Simulation summary

scandium rhodium silicide (Sc₂Rh₅Si) (Pbam) by DFT-r2SCAN -> formation energy -0.93 eV/atom